* Cs2ZrCl6 (Fm-3m), holes: r²SCAN+SOC thermoelectric power at 600 K and a carrier density of 1e+18 cm⁻³ 802 μV/K, thermoelectric power at 600 K and a carrier density of 1e+19 cm⁻³ 604 μV/K, thermoelectric power at 600 K and a carrier density of 1e+20 cm⁻³ 406 μV/K, thermoelectric power at 600 K and a carrier density of 1e+21 cm⁻³ 208 μV/K
* La2MgZnS5 (Cmc21), hole transport: HSE06+SOC thermoelectric power at 600 K and a carrier density of 1e+18 cm⁻³ 617 μV/K, thermoelectric power at 600 K and a carrier density of 1e+19 cm⁻³ 421 μV/K, thermoelectric power at 600 K and a carrier density of 1e+20 cm⁻³ 239 μV/K, thermoelectric power at 600 K and a carrier density of 1e+21 cm⁻³ 92 μV/K
* double perovskite Ba2ScNbO6 (Fm-3m), hole transport: HSE06+SOC thermoelectric power at 600 K and a carrier density of 1e+18 cm⁻³ 814 μV/K, thermoelectric power at 600 K and a carrier density of 1e+19 cm⁻³ 616 μV/K, thermoelectric power at 600 K and a carrier density of 1e+20 cm⁻³ 418 μV/K, thermoelectric power at 600 K and a carrier density of 1e+21 cm⁻³ 222 μV/K
* Ag2SnF6 (P42/mnm), hole transport: HSE06+SOC (remark: The holes are so heavy that they may hop rather than move in bands, which the calculation assumes) thermoelectric power at 600 K and a carrier density of 1e+18 cm⁻³ 838 μV/K, thermoelectric power at 600 K and a carrier density of 1e+19 cm⁻³ 639 μV/K, thermoelectric power at 600 K and a carrier density of 1e+20 cm⁻³ 441 μV/K, thermoelectric power at 600 K and a carrier density of 1e+21 cm⁻³ 241 μV/K